At the PET-OMat-S (machine-learned potential) level, In5NAs4 in I4/mmm (remark: without LO-TO splitting) shows an ω_max(Γ) of 508 cm^-1.
According to r2SCAN, the (0001) facet of rhombohedral Sr-Sn-Bi compound SrSn2Bi in R-3m, no. 166 has a work function of 3.4 eV.
At the HSE06 level, the (110) surface of Mg3VRh4 in P4/mmm (10.8 Å film) shows an electronic density of states near the Fermi level (within about 0.2 eV) of 0.342 states/eV per atom, a degree of spin polarisation around EF of -5.79 % and a maximum site-projected spin moment of 2.048 μB.
At the r2SCAN level, cubic Mg-Ti-Ir-Pt compound MgTiIrPt in F-43m, no. 216 shows a free-carrier plasma energy without interband screening of 4.97 eV, a lowest volume plasmon energy Ep of 16.97 eV, a −ε′/ε″ (633 nm) of 0.00, a total solar absorptance of an opaque surface of 44 %, a visible light transmission (VLT) through a 10 nm film of 29 % and an average imaginary part of the interband relative permittivity (800–2500 nm) of 32.
According to DD-r2SCANH, orthorhombic Lu2S2Te in Immm, no. 71 has a theoretical energy gap of 2.9 eV.
According to r2SCAN+rVV10, amorphous antimony-tellurium (23 at.% Sb and 77 at.% Te) (remark: a learned potential made the glass) has a mass density (ρ) of 5.89 g/cm^3.
At the r2SCAN+rVV10 level, the 119Sn Mössbauer resonance in tetragonal La2SnSe (lanthanum tin selenide) in I4_1/amd, no. 141 shows a Sn Mössbauer shift δ (w.r.t. CaSnO3 or SnO2) of 2.04 mm/s, a Sn quadrupole splitting of 0.17 mm/s, a main component Vzz of the EFG tensor at Sn of -2.09 ×10²¹ V/m² and a Sn-site field-gradient asymmetry parameter of 0.00.
At the HSE06 with spin–orbit coupling level, n-type carriers in monoclinic SnGe(PO4)2 in C2/m, no. 12 shows a peak relaxation-time-normalized power factor at room temperature of 18 ×10¹⁰ W/(m K² s), a peak relaxation-time-normalized power factor at 600 K of 38 ×10¹⁰ W/(m K² s) and a peak relaxation-time-normalized power factor at 900 K of 45 ×10¹⁰ W/(m K² s).
According to r2SCAN+rVV10, monoclinic C4H5CdN2O4P in P2_1/c, no. 14 has a ratio of bulk to shear moduli (K/G) of 2.02, a vl of 4.12 km/s, a transverse speed of sound of 2.25 km/s, an average sound velocity of 2.51 km/s, a ΘD of 339 K and a minimum lattice thermal conductivity κ_min of 0.99 W m-1 K-1.
According to r2SCAN+rVV10, P4/mmm MnAl(101) on P-3m1 SrMg2N2(10-11) (remark: this method failed a lab check: work of separation) has a work per unit area to separate the interface into two free surfaces of 0.95 J/m^2.
At the r2SCAN+rVV10 with HSE06 band edges level, the cubic Xe (100)/anti-Ruddlesden–Popper Ca4Bi2O (001) heterojunction shows a valence-band edge of Xe above that of Ca4Bi2O of -4.76 eV and a conduction-band edge of Xe above that of Ca4Bi2O of 1.29 eV.
At the HSE06 level, n-type carriers in monoclinic Bi14Mo5O36 (bismuth molybdenum oxide) in C2, no. 5 shows a thermopower S with 1e+18 carriers/cm³ at 900 K of -716 uV/K, a thermopower S with 1e+19 carriers/cm³ at 900 K of -517 uV/K, a thermopower S with 1e+20 carriers/cm³ at 900 K of -319 uV/K and a thermopower S with 1e+21 carriers/cm³ at 900 K of -117 uV/K.